## beta-BaMo2TeO9, holes
r²SCAN + spin-orbit coupling results
remark: The holes are so heavy that they may hop rather than move in bands, which the calculation assumes
Seebeck coefficient (1e+18 cm⁻³ doping, 300 K): 721 uV/K
Seebeck coefficient (1e+19 cm⁻³ doping, 300 K): 523 uV/K
Seebeck coefficient (1e+20 cm⁻³ doping, 300 K): 325 uV/K
Seebeck coefficient (1e+21 cm⁻³ doping, 300 K): 133 uV/K

## ordered Sn0.5Si0.5F3 in Fm-3m, cubic, holes
HSE06 + spin-orbit coupling results
Seebeck coefficient (1e+18 cm⁻³ doping, 300 K): 766 uV/K
Seebeck coefficient (1e+19 cm⁻³ doping, 300 K): 567 uV/K
Seebeck coefficient (1e+20 cm⁻³ doping, 300 K): 369 uV/K
Seebeck coefficient (1e+21 cm⁻³ doping, 300 K): 168 uV/K

## CaAl2O(BO3)2 in R-3c, rhombohedral, electrons
HSE06 + spin-orbit coupling results
Seebeck coefficient (1e+18 cm⁻³ doping, 300 K): -416 uV/K
Seebeck coefficient (1e+19 cm⁻³ doping, 300 K): -224 uV/K
Seebeck coefficient (1e+20 cm⁻³ doping, 300 K): -73 uV/K

## Li3Sc(BO3)2 in P21/c, electrons
r²SCAN + spin-orbit coupling results
Seebeck coefficient (1e+18 cm⁻³ doping, 300 K): -643 uV/K
Seebeck coefficient (1e+19 cm⁻³ doping, 300 K): -445 uV/K
Seebeck coefficient (1e+20 cm⁻³ doping, 300 K): -257 uV/K
Seebeck coefficient (1e+21 cm⁻³ doping, 300 K): -101 uV/K